Simulation summary

Crystal  Space group  System  Method  Result
SiZr₃  P4₂/n  absolute temperature 600 K  r2SCAN  wavenumber below which modes carry 50% of the heat in a polycrystal with 100 nm grains 67 cm⁻¹; wavenumber below which modes carry 90% of the heat in a polycrystal with 100 nm grains 115 cm⁻¹
La2GeS5  P21/c  at 600 K  r2SCAN  wavenumber below which modes carry 50% of the heat in a polycrystal with 100 nm grains 40 cm⁻¹; wavenumber below which modes carry 90% of the heat in a polycrystal with 100 nm grains 94 cm⁻¹
BBe₂FO₃  R3̄c  absolute temperature 600 K  r2SCAN  wavenumber below which modes carry 50% of the heat in a polycrystal with 100 nm grains 245 cm⁻¹; wavenumber below which modes carry 90% of the heat in a polycrystal with 100 nm grains 600 cm⁻¹
monoclinic double perovskite HfLa₂MgO₆  -  absolute temperature 300 K  r2SCAN  wavenumber below which modes carry 50% of the heat in a polycrystal with 100 nm grains 63 cm⁻¹; wavenumber below which modes carry 90% of the heat in a polycrystal with 100 nm grains 256 cm⁻¹
Ni₂Se₄W  I4̄2m  absolute temperature 600 K  r2SCAN+rVV10  wavenumber below which modes carry 50% of the heat in a polycrystal with 100 nm grains 43 cm⁻¹; wavenumber below which modes carry 90% of the heat in a polycrystal with 100 nm grains 111 cm⁻¹
perovskite KCoF3  Pm-3m  at 300 K  r2SCAN+U  wavenumber below which modes carry 50% of the heat in a polycrystal with 100 nm grains 116 cm⁻¹; wavenumber below which modes carry 90% of the heat in a polycrystal with 100 nm grains 333 cm⁻¹
B₇FO₁₃Zn₃  R3c  absolute temperature 300 K  r2SCAN  wavenumber below which modes carry 50% of the heat in a polycrystal with 100 nm grains 84 cm⁻¹; wavenumber below which modes carry 90% of the heat in a polycrystal with 100 nm grains 484 cm⁻¹
TbAsSe  Pnma  at 300 K  r2SCAN  wavenumber below which modes carry 50% of the heat in a polycrystal with 100 nm grains 86 cm⁻¹; wavenumber below which modes carry 90% of the heat in a polycrystal with 100 nm grains 151 cm⁻¹
GeMg₂P₄Sn  I4̄  absolute temperature 600 K  r2SCAN  wavenumber below which modes carry 50% of the heat in a polycrystal with 100 nm grains 66 cm⁻¹; wavenumber below which modes carry 90% of the heat in a polycrystal with 100 nm grains 167 cm⁻¹
Mn₂O₄Si  Pnma  absolute temperature 600 K  r2SCAN+U  wavenumber below which modes carry 50% of the heat in a polycrystal with 100 nm grains 79 cm⁻¹; wavenumber below which modes carry 90% of the heat in a polycrystal with 100 nm grains 425 cm⁻¹
CoNaO₆SmW  P2₁  absolute temperature 300 K  r2SCAN+U  wavenumber below which modes carry 50% of the heat in a polycrystal with 100 nm grains 60 cm⁻¹; wavenumber below which modes carry 90% of the heat in a polycrystal with 100 nm grains 186 cm⁻¹
LiCo(SO4)F  P-1  at 300 K  r2SCAN+U  wavenumber below which modes carry 50% of the heat in a polycrystal with 100 nm grains 71 cm⁻¹; wavenumber below which modes carry 90% of the heat in a polycrystal with 100 nm grains 203 cm⁻¹
SrSO4  P21/c  at 600 K  r2SCAN  wavenumber below which modes carry 50% of the heat in a polycrystal with 100 nm grains 58 cm⁻¹
P  P3̄m1  absolute temperature 300 K  r2SCAN+rVV10  wavenumber below which modes carry 50% of the heat in a polycrystal with 100 nm grains 137 cm⁻¹; wavenumber below which modes carry 90% of the heat in a polycrystal with 100 nm grains 207 cm⁻¹
FeLiO₆Si₂ clinopyroxene  P2₁/c  absolute temperature 300 K  r2SCAN+U  wavenumber below which modes carry 50% of the heat in a polycrystal with 100 nm grains 102 cm⁻¹; wavenumber below which modes carry 90% of the heat in a polycrystal with 100 nm grains 345 cm⁻¹
Cl₂NiO₈  R3̄  absolute temperature 300 K  r2SCAN+rVV10  wavenumber below which modes carry 90% of the heat in a polycrystal with 100 nm grains 198 cm⁻¹
O₈S₂Si  C2/m  absolute temperature 600 K  r2SCAN+rVV10  wavenumber below which modes carry 50% of the heat in a polycrystal with 100 nm grains 177 cm⁻¹; wavenumber below which modes carry 90% of the heat in a polycrystal with 100 nm grains 385 cm⁻¹